DFT results

r2SCAN meta-GGA predicts that RuAuF<sub>6</sub> [R-3] has a unit-cell volume (hexagonal axes) of 348.2 Å³, a number of formula units Z of 3 and a volume per atom of 14.51 Å³.